Simulation summary

DFT-PBEsol predicts that NaCl-type SrSe (-1.2% isotropic strain within the (001) plane) has a wavenumber of the lowest-lying optical phonon at the Brillouin zone centre (negative if imaginary) of 131.7 cm^-1, a mean phonon thermal conductivity κph at a temperature of 300 K of 17.02 W/mK, a lattice contribution to the thermal conductivity normal to the c axis at room temperature of 18.31 W/mK, a lattice thermal conductivity in the c direction at room temperature of 14.46 W/mK and a lattice thermal conductivity (κxx + κyy + κzz)/3 at room temperature with one isotope per element of 18.16 W/mK. DFT (LDA) gives HfTaC2 [#123] a wavenumber of the lowest-lying optical phonon at the Brillouin zone centre (negative if imaginary) of 165.9 cm^-1. DFT-PBEsol gives K2PdC2 [#164] a wavenumber of the lowest-lying optical phonon at the Brillouin zone centre (negative if imaginary) of 52.64 cm^-1, an ε∞ (isotropic average) of 5.670, a mean phonon thermal conductivity κph at a temperature of 300 K of 6.495 W/mK, a lattice contribution to the thermal conductivity normal to the c axis at room temperature of 1.858 W/mK, a lattice thermal conductivity in the c direction at room temperature of 15.77 W/mK and a lattice thermal conductivity (κxx + κyy + κzz)/3 at room temperature with one isotope per element of 6.657 W/mK. DFT-PBEsol predicts that InAlNSb [#156] has a wavenumber of the lowest-lying optical phonon at the Brillouin zone centre (negative if imaginary) of 59.36 cm^-1.